With DFT-r2SCAN, we obtain for BaGdCl5 (C2/c) a conventional cell volume of 732.8 Å³, a number of formula units Z of 4 and a volume per atom of 26.17 Å³.

With DFT-r2SCAN, we obtain for TaCu (P-6m2) a conventional cell volume (2 atoms) of 30.47 Å³.

Calculations on Ga2Al4N5P (P3m1) with HSEsol+SOC yield a conventional cell volume of 141.9 Å³ and a number of formula units Z of 1.

Calculations on CdHgSeTe (Pmm2) with DFT-PBEsol yield a conventional cell volume of 125.8 Å³ and a number of formula units Z of 1.

Calculations on NbSSe (P3m1) with HSE06+D3(BJ) yield a conventional cell volume (12 atoms) of 232.8 Å³.

Calculations on RhNiAl2 (P4/mmm) with DFT-r2SCAN yield a conventional cell volume of 50.08 Å³ and a number of atoms in the cell of 4.

Calculations on Co5Ni7 (Cmmm) with DFT-r2SCAN yield a conventional cell volume of 253.7 Å³ and a number of atoms in the cell of 24.

Calculations on HfMoN (P3m1) with DFT-PBEsol yield a conventional cell volume (Z = 1) of 40.36 Å³.